First-principles data

GW (G0W0 from HSE06) gives Cu2HgSnSeS3 (Cm, No. 8) a quasiparticle renormalization factor Z at the VBM of 0.71 and a renormalisation factor Z at the conduction-band minimum of 0.76.
GW (G0W0 from HSE06) predicts that Cu2MgSnSe4 (P-42m, No. 111) has a quasiparticle renormalization factor Z at the VBM of 0.73 and a renormalisation factor Z at the conduction-band minimum of 0.77.
GW (G0W0 from r2SCAN) gives CaCu2O2 (I41/amd, No. 141) a quasiparticle renormalization factor Z at the VBM of 0.68 and a renormalisation factor Z at the conduction-band minimum of 0.79.
GW (G0W0 from r2SCAN) gives CrTiF6 (P-1, No. 2) a quasiparticle renormalization factor Z at the VBM of 0.60 and a renormalisation factor Z at the conduction-band minimum of 0.63.
GW (G0W0 from r2SCAN) predicts that BaErCuS3 (Cmcm, No. 63) has a quasiparticle renormalization factor Z at the VBM of 0.73 and a renormalisation factor Z at the conduction-band minimum of 0.80.
GW (G0W0 from HSE06) gives Ag2CdSnTe2Se2 (Fmm2, No. 42) a quasiparticle renormalization factor Z at the VBM of 0.74 and a renormalisation factor Z at the conduction-band minimum of 0.76.
GW (G0W0 from r2SCAN) gives Ti4O7 (P1, No. 1) a quasiparticle renormalization factor Z at the VBM of 0.60 and a renormalisation factor Z at the conduction-band minimum of 0.64.
GW (G0W0 from r2SCAN) gives SrCaAg2P2 (P-3m1, No. 164) a quasiparticle renormalization factor Z at the VBM of 0.75 and a renormalisation factor Z at the conduction-band minimum of 0.76.
GW (G0W0 from r2SCAN) predicts that BiCuZrS4 (Imma) has a quasiparticle renormalization factor Z at the VBM of 0.72 and a renormalisation factor Z at the conduction-band minimum of 0.74.
GW (G0W0 from r2SCAN) gives In7AlAs8 (F-43m, No. 216) a quasiparticle renormalization factor Z at the VBM of 0.74, a renormalisation factor Z at the conduction-band minimum of 0.76 and a calculated E_g (with SOC) of 0.59 eV.